compound & space group & system & method & remark & result \\
\hline
trigonal BaInOsO$_{6}$ & P312, no. 149 & - & r²SCAN & - & spacing between the uppermost valence band and the next one of like spin 1.37 eV \\
triclinic C$_{18}$H$_{12}$N$_{2}$O$_{4}$Zn & P$\bar{1}$, no. 2 & - & r2SCAN+rVV10 & - & atomic volume 10.8 Å³ per atom \\
orthorhombic ZrW$_{2}$O$_{8}$ & Pmn2$_{1}$, no. 31 & - & r2SCAN shifted to the HSE06 gap & - & direct-transition absorption onset at α = 1 × 10⁴ cm⁻¹ 5.20 eV; computed E$_{onset}$ − E$_{g}$ 0.25 eV; direct-transition absorption onset at α = 10 × 10⁴ cm⁻¹ 5.48 eV; 589 nm absorption coefficient due to k-conserving transitions 0.00 per μm; ideal solar cell efficiency for a 0.5 μm thick absorber with direct absorption only 0.0 % \\
Tl2Cu(SeO3)2 & C2/m & - & r2SCAN+U+rVV10 & - & E above hull 39 meV/atom; mass density 6.41 g/cc; heat of formation with spin-orbit effects included -0.852 eV atom⁻¹ \\
monoclinic Ca$_{3}$Au$_{8}$Si$_{3}$ & C2/m, no. 12 & - & r²SCAN & - & elastic stiffness constant C$_{46}$ -3.3 GPa \\
tetragonal TiVCo$_{2}$ & P4/mmm, no. 123 & - & r²SCAN & - & magnitude of the V quadrupole coupling constant 0.323 MHz; highest-frequency V NQR line 0.069 MHz; electric field gradient (EFG) V$_{zz}$ at cobalt nuclei -1.80 ×10²¹ V/m²; asymmetry parameter of the electric field gradient at Co 0.59; magnitude of the Co quadrupole coupling constant 18.3 MHz; highest-frequency Co NQR line 3.77 MHz \\
BaC2 & C2/m & - & HSE & - & computed minimum direct energy gap 3.463 eV \\
Si3GeTe4I4 & P1 & -1.5% biaxial strain in the (010) plane & PET-OMat-S+D3(BJ) (machine-learned potential) & - & atomic volume 34.0 Å³ per atom \\
Ag16Ga8AlB7Se32 & I-4 & - & HSE & - & net spin moment 0.00 μB/atom \\
rhombohedral Cs$_{2}$Cu$_{3}$ZrF$_{12}$ & R$\bar{3}$m, no. 166 & - & r²SCAN & - & effective DOS N$_{v}$ (T = 300 K) 5.3e+20 cm⁻³; spacing between the uppermost valence band and the next one of like spin 0.02 eV; splitting between the highest spin-up and highest spin-down valence states 0.04 eV \\
orthorhombic YSe$_{3}$ & Cmcm, no. 63 & - & r2SCAN+rVV10 & - & ε′(633 nm) -7.3; absorptive part ε$_{2}$ of the complex permittivity for 633 nm light 2.1 \\
tetragonal LiOH & P4/nmm, no. 129 & - & r2SCAN+rVV10 & - & computed minimum vertical gap between the valence and conduction bands 4.89 eV \\
Bi$_{0.125}$Y$_{0.875}$VO$_{4}$ & I4$_{1}$/amd, no. 141 & randomly mixed alloy & r²SCAN & - & mixing enthalpy ΔH$_{mix}$ 1.4 meV/atom; interaction parameter Ω 0.078 eV per shared site; mass density 4.51 g/cc; relative volume of mixing ΔV$_{mix}$/V$_{Vegard}$ 0.0 % \\
monoclinic Mg$_{3}$NiSb & P2, no. 3 & - & r2SCAN+rVV10 & the magnetic order is undecided & maximum on-site magnetic moment 0.41 μ_B; net magnetization 0.02 T; modulus of the electron spin polarization P(E$_{F}$) 17 %; energy advantage of parallel spin alignment over the best alternative arrangement 0.0 meV per magnetic atom \\
monoclinic HfMo$_{3}$O$_{6}$ & C2, no. 5 & - & r²SCAN & - & E$_{f}$ -2.29 eV atom⁻¹ \\
tetragonal La$_{2}$YAg$_{3}$ & P4/mmm, no. 123 & - & r²SCAN & - & elastic stiffness constant C$_{11}$ 75.9 GPa; elastic stiffness constant C$_{12}$ 48.0 GPa; elastic stiffness constant C$_{13}$ 52.1 GPa; elastic stiffness constant C$_{33}$ 82.7 GPa; elastic stiffness constant C$_{44}$ 24.1 GPa; elastic stiffness constant C$_{66}$ 28.9 GPa \\